Simulation summary

r2SCAN with HSE06 band edges gives an O_{As} center in As2 Mg1 [No. 98] (in the growth that favours it most) a defect formation energy of the +1 charge state for EF at the valence band edge of 3.27 eV, a defect formation energy of the 0 charge state for EF at the valence band edge of 3.71 eV and a defect formation energy of the -1 charge state for EF at the valence band edge of 4.42 eV.
r2SCAN meta-GGA predicts that Al3 Ni12 V1 [No. 123] has a theoretical E_gap of 0.00 eV.
r2SCAN meta-GGA predicts that Ge1 Sc1 [No. 63] has an rms vibrational amplitude of scandium along a single axis at T = 298 K of 0.076 Å and an rms vibrational amplitude of germanium along a single axis at T = 298 K of 0.076 Å.
B3LYP predicts that kesterite-type Cu₂ZnSnS₄ has a theoretical E_gap of 1.53 eV.
r2SCAN + spin-orbit coupling gives Mn2WAl [Fm-3m] a Mn orbital magnetic moment (spin quantization axis along a) of 0.019 μB and a W orbital magnetic moment (spin quantization axis along a) of -0.029 μB.
r2SCAN meta-GGA predicts that Cu1 Ni1 Sb2 Sr2 [No. 187] (+2.4% biaxial strain in the (0001) plane) (remark: without LO-TO splitting) has a highest Γ-point phonon frequency of 176 cm⁻¹.
DFT (PBEsol) predicts that Ba1 Cr1 F6 [No. 166] (remark: without LO-TO splitting) has a highest Γ-point phonon frequency of 604 cm⁻¹.
r2SCAN meta-GGA predicts that B2 O6 Ra1 Sn1 [No. 148] has an electron band mass of 0.59 m_0.
DFT (PBEsol) gives wurtzite ZnS [No. 186] (+2% biaxial strain in the (10-10) plane, other dimensions held) an elastic strain energy of 7.844 meV/atom and a mean in-plane stress (negative in compression) of 3.390 GPa.
r2SCAN meta-GGA gives Na1 O7 P2 Sc1 [No. 14] a modulus of rigidity (G) of 34.6 GPa, a modulus of elasticity of 87.5 GPa, a ν of 0.26, a D_calc of 2.84 g cm⁻³, a bulk modulus under hydrostatic loading of 60.1 GPa and a universal elastic anisotropy (AU) of 0.64.
r2SCAN+rVV10 predicts that a film of cubic InP(110) on cubic GaAs(110) has a work of interfacial separation of 1.74 J m-2, a shortest nearest-neighbor distance across the interface of 2.35 Å and an interface dipole (ID) of -0.0527 eV.
r2SCAN meta-GGA gives Ca1 Rh1 Zr1 [No. 129] a modulus of rigidity (G) of 17.1 GPa, a modulus of elasticity of 47.2 GPa, a ν of 0.38, a D_calc of 5.24 g cm⁻³, a bulk modulus under hydrostatic loading of 62.1 GPa and a universal elastic anisotropy (AU) of 2.2.
Boltzmann equation in the hybrid HSE06 predicts that Al2 O3 [No. 36] (temperature: 300) has a direction-averaged lattice thermal conductivity κ_lat at 300 K from the HSE06 phonon BTE of 31.84 W/(m·K), a κL along the lowest-κL direction (HSE06, 300 K) of 24.3 W/(m·K), a κL,max/κL,min at 300 K (HSE06, BTE) of 1.54, an average fractional linewidth Γ/ω at T = 300 K from the HSE06 phonon BTE of 0.71 % and a relative coherence contribution to the lattice thermal conductivity at 300 K (BTE, HSE06) of 0.98 %. When Al2 O3 (α, R-3c) is measured, the thermal conductivity is 40 W/(m K) (approximate).
r2SCAN+rVV10 predicts that TcO3F [P21/c] has an electric field gradient (EFG) Vzz at technetium nuclei of 7.84 ×10²¹ V/m², a (Vxx − Vyy)/Vzz at the Tc site of 0.70, a magnitude of the Tc quadrupole coupling constant of 24.5 MHz, a max. NQR freq. (Tc) of 3.91 MHz, an electric field gradient (EFG) Vzz at fluorine nuclei of 10.1 ×10²¹ V/m² and a (Vxx − Vyy)/Vzz at the F site of 0.82.
r2SCAN+U+rVV10 predicts that CsAgV2Cl8 [P-3] has an average QTAIM atomic volume of Cs of 37.3 Å^3, an average QTAIM atomic volume of Ag of 18.8 Å^3, an average QTAIM atomic volume of V of 11.2 Å^3 and an average QTAIM atomic volume of Cl of 31.6 Å^3.
r2SCAN meta-GGA gives Al2 Fe9 Nb1 [No. 123] a local magnetic moment on Nb of -0.78 μB and a local magnetic moment on Al of -0.16 μB.